Simulation summary

Crystal; Symmetry; Case; Theory; Remark; Result
a-La₀.₃₈Ti₀.₃₃Zr₀.₂₉O₁.₈₁; -; -; r2SCAN+rVV10; a learned potential made the glass; density 5.32 g/cm³
C₄N₅S₃; P1̄; +2% uniaxial deformation along [010], cell otherwise fixed; HSE12; -; computed band gap 0.0 eV
tetragonal AgInSe₂; -; +2.4% uniaxial deformation along [001], cell otherwise fixed; HSE; -; "mean distance to the nearest neighbour 2.640 Å; shortest distance from Se to its first shell of neighbours 2.621 Å; longest distance from Se to its first shell of neighbours 2.699 Å"
CaCo₂Ni₃; Cmmm; -; PBEsol+DMFT at 600 K with a fixed double counting, paramagnetic; -; "paramagnet's gap by DMFT 0.0 eV; mass enhancement by DMFT 2.32; electronic heat capacity coefficient γ by DMFT, per formula unit 90.9 mJ/(mol K²); largest instantaneous local moment along one axis by DMFT 1.61 μB; paramagnet's largest lasting local moment along one axis by DMFT 0.95 μB"
NbSn₃S₈; P3̄m1; P = 2 GPa; DFT-LDA; -; density of states within about 0.4 eV of the Fermi level 0.315 states/eV per atom
VRuAs; F4̄3m; N dopant on an As site, at the defect's most favorable μ limit; r2SCAN with HSE06 band edges; further charges may be stable; "formation energy with Fermi level at valence band top (charge +2) 5.06 eV; formation energy with Fermi level at valence band top (charge +1) 5.36 eV; formation energy with Fermi level at valence band top (charge 0) 5.50 eV; formation energy with Fermi level at valence band top (charge -2) 8.28 eV"
AlP (110)/TiO₂ (112) [I4₁/amd] junction, coincidence cell 2; -; -; r2SCAN+rVV10 with HSE06 band edges; -; "valence offset (film less substrate) 2.05 eV; conduction offset (film less substrate) 0.721 eV"
K₂OsO₃; P6₃/m; -; HSE; -; "sizes of the largest moments within atomic spheres (Os) 0.73 μB; sizes of the largest moments within atomic spheres (O) 0.18 μB"